Computed values

Q: What does r²SCAN+rVV10 give for Al$_{2}$Mg$_{2}$Po$_{5}$ [P-3m1]?
A: The magnetic moment is 0.00 μB/formula unit.

Task: estimate the HSE06 result for ZnCoFe$_{2}$ [P4mm] (remark: another spin order may be lower).
Answer: magnetic moment 7.20 μB per formula unit

Q: What does r²SCAN give for BiMn$_{2}$BaAs [I4mm] (remark: not the ground state; doubtful: it relaxed to a cell whose proportions differ from the given one's by over 8%)?
A: The total magnetic moment is 9.15 μB per formula unit.

Task: estimate the HLE17 result for AlCrS$_{3}$ [Cmc2$_{1}$].
Answer: magnetic moment per formula unit 3.00 μB

Task: estimate the HSE12 result for Pt$_{4}$Co$_{3}$W$_{2}$ [C2/m].
Answer: net moment per formula unit 6.24 μB

Q: What does r²SCAN give for VTa$_{2}$B$_{4}$ [Immm]?
A: The total magnetic moment per formula unit is 0.06 μB.

Q: What does r²SCAN give for La2MnMoO6 [P21/c]?
A: The total spin moment is 3.0 μB/formula unit.

Q: What does PBEsol give for Ni$_{4}$Pt$_{3}$Fe$_{5}$ [Pm] (remark: another spin order may be lower)?
A: The net moment is 17.06 μB per formula unit.

Task: estimate the r²SCAN result for Ni2In-type calcium fluoride.
Answer: total magnetic moment per formula unit 0.00 μB

Task: estimate the r²SCAN result for AlTi3N2 [P63/mmc].
Answer: magnetic moment 0.00 μB/formula unit

Task: estimate the PBEsol result for CoAlF₅ [Immm] (remark: other calculations of this phase find no net moment).
Answer: magnetic moment 3.00 μB per formula unit

Q: What does r²SCANh give for TiThRa$_{2}$O$_{6}$ [Amm2]?
A: The net moment is 0.00 μB/formula unit.